## Hf4AgAu (space group P4/mmm, no. 123)
DFT (r2SCAN) results
Re ε_r at 633 nm wavelength: 2.0
imaginary relative permittivity (2nk) at 633 nm: 19